Calculated properties

B2 ClTl; B3LYP; unit cell volume 62.84 Å³; number of formula units Z 1
AlIn2Sr2Zn in P1; HSE; unit cell volume 163.4 Å³; number of formula units Z 1
AlB2-type B2Zr; vdW-DF-cx; unit cell volume (Z = 1) 30.58 Å³
Bi4TeSe3S2 in Cm; rev-vdW-DF2; unit cell volume 578.6 Å³; number of formula units Z 2
LaMnOP in P4/nmm; r²SCAN+rVV10; unit cell volume (8 atoms) 143.6 Å³; volume per atom 17.95 Å³
CeGdSbI2 in P3m1; r²SCAN+rVV10; unit cell volume (Z = 1) 183.9 Å³
PdV in P4/nmm; GGA-PBEsol; unit cell volume 55.38 Å³; number of atoms in the cell 4; volume per atom 13.84 Å³
Ba11Sb10 in Immm; r²SCAN+rVV10; unit cell volume 3296 Å³; number of atoms in the cell 84
Al5BN5P in Cm; r²SCAN; unit cell volume (24 atoms) 262.0 Å³
NbS6V in P-1; rev-vdW-DF2; unit cell volume (Z = 2) 291.5 Å³
H2TeNF5 in P21; DFT-LDA; unit cell volume 192.0 Å³; number of formula units Z 2
SrCd2YTe4 in Cmmm; r²SCAN; unit cell volume 509.9 Å³; number of formula units Z 2; volume per atom 31.87 Å³
AlC2Mn2Ta in P6_3/mmc; r²SCAN; unit cell volume 136.9 Å³; number of atoms in the cell 12; volume per atom 11.41 Å³
2H delafossite AlAuO2; r²SCAN; unit cell volume 89.04 Å³; number of atoms in the cell 8
AgAuTi4 in P4/mmm; AM05; unit cell volume 99.93 Å³; number of formula units Z 1
Ba2CrNi8O32Sr2V7 in P1; r²SCAN+U; unit cell volume (Z = 1) 624.5 Å³
F8SiSr2 in C2/m; WC; unit cell volume (Z = 2) 311.4 Å³
CdMnSe2 in Pm; PET-OMat-S (machine-learned potential); unit cell volume (Z = 1) 111.0 Å³; volume per atom 27.75 Å³
Ca3Mg in P-6m2; DFT-LDA; unit cell volume (Z = 1) 137.7 Å³
BrClF2KTi in I4/mmm; GGA-PBEsol; unit cell volume 517.5 Å³; number of atoms in the cell 24
CdNi2Si2 in I4/mmm; DFT-LDA; unit cell volume 138.0 Å³; number of formula units Z 2; volume per atom 13.80 Å³
Cu2RhZn4 in I4/mmm; PET-OMat-S (machine-learned potential); unit cell volume 206.9 Å³; number of formula units Z 2
wurtzite InP in P6_3mc; GGA-PBE; unit cell volume 105.7 Å³; number of formula units Z 2
Pt2Te2SeS in Pm; PET-MAD-S 1.6 (machine-learned potential); unit cell volume 140.8 Å³; number of formula units Z 1
MnMo7S16 in Amm2; r²SCAN+rVV10; unit cell volume (48 atoms) 861.6 Å³
MgGa2SnN4 in Pmn21; r²SCAN; unit cell volume (Z = 2) 201.4 Å³
B4KN4 in P-6m2; r²SCAN+rVV10; unit cell volume (Z = 1) 160.7 Å³
NiO18V11 in P1; r²SCAN+U; unit cell volume (30 atoms) 302.7 Å³; volume per atom 10.09 Å³
Ga2MgO6Ti in P2/c; r²SCAN+rVV10; unit cell volume (40 atoms) 414.8 Å³; volume per atom 10.37 Å³
AlAs2In3P2 in Amm2; PET-OMAD-S (machine-learned potential); unit cell volume 406.2 Å³; number of formula units Z 2
CuF4V in P2_1/c; r²SCAN+U; unit cell volume (12 atoms) 141.5 Å³
CaTiO3 in R-3; HSE; unit cell volume (hexagonal axes, Z = 6) 361.8 Å³